DFT results

InGa4Al2Sb7 (#160); MACE-MPA-0 (machine-learned potential); shear modulus (VRH average): 23.76 GPa; E_VRH: 61.21 GPa; C11: 85.75 GPa; C12: 31.81 GPa; C13: 26.28 GPa; C33: 93.12 GPa
Ba3Sc2O6 (#139); PET-MAD-S 1.6 (machine-learned potential); shear modulus (VRH average): 49.09 GPa; E_VRH: 126.0 GPa; C11: 150.4 GPa; C12: 87.89 GPa; C13: 58.21 GPa; C33: 164.3 GPa
InGa3Sb4 (R3m); GGA-PBEsol; shear modulus (VRH average): 26.29 GPa; E_VRH: 66.80 GPa; C11: 86.06 GPa; C12: 30.98 GPa; C13: 26.81 GPa; C33: 95.24 GPa
Ta2CrFe (P42/mmc); MACE-MPA-0 (machine-learned potential); shear modulus (VRH average): 105.8 GPa; E_VRH: 277.6 GPa; Γ-point frequency of the computational cell's topmost phonon branch: 296.2 cm⁻¹; energy per atom referenced to the Fm-3m atomic arrangement: -9.808 meV atom⁻¹; VRH Poisson's ratio: 0.312; polycrystalline longitudinal elastic wave velocity v_l: 5.372 km s⁻¹
Ta5Ru3 (P4/mmm); MACE-MPA-0 (machine-learned potential) (remark: doubtful: the cell is unstable against strain in DFT); shear modulus (VRH average): 63.84 GPa; E_VRH: 177.0 GPa; C11: 319.6 GPa; C12: 230.0 GPa; C13: 223.1 GPa; C33: 345.3 GPa
InAlTe3 (#161); PET-OMAD-S (machine-learned potential); shear modulus (VRH average): 14.61 GPa; E_VRH: 40.00 GPa; C11: 78.64 GPa; C12: 45.58 GPa; C13: 34.89 GPa; C33: 72.33 GPa
Hf3PtS7Te (#160); GGA-PBEsol; shear modulus (VRH average): 26.54 GPa; E_VRH: 66.56 GPa; C11: 80.70 GPa; C12: 24.02 GPa; C13: 26.23 GPa
Ta4Ti2C3 (#156); PET-OMAD-S (machine-learned potential); shear modulus (VRH average): 101.1 GPa; E_VRH: 258.8 GPa; C11: 393.5 GPa; C12: 97.34 GPa; C13: 107.8 GPa; C33: 353.4 GPa
Pb2HgS2Br2 (#12); rev-vdW-DF2; shear modulus (VRH average): 9.93 GPa; E_VRH: 26.07 GPa; VRH Poisson's ratio: 0.313; polycrystalline longitudinal elastic wave velocity v_l: 2.355 km s⁻¹; aggregate shear-wave velocity V_S: 1.228 km s⁻¹
C26H12Se8 (#2); PET-MAD-S 1.6+D3(BJ) (machine-learned potential); shear modulus (VRH average): 3.87 GPa; E_VRH: 10.29 GPa; VRH Poisson's ratio: 0.330
ScAl2Si2 (#164); PET-OMAD-S (machine-learned potential); shear modulus (VRH average): 41.76 GPa; E_VRH: 107.4 GPa; C11: 131.2 GPa; C12: 65.60 GPa; C13: 55.89 GPa; C33: 137.2 GPa
ordered InAs0.25P0.25Sb0.5 (#8); BEEF-vdW; shear modulus (VRH average): 21.56 GPa; E_VRH: 54.97 GPa; Γ-point frequency of the computational cell's topmost phonon branch: 278.5 cm⁻¹; VRH Poisson's ratio: 0.275; empirical Vickers hardness estimate: 3.255 GPa; polycrystalline longitudinal elastic wave velocity v_l: 3.678 km s⁻¹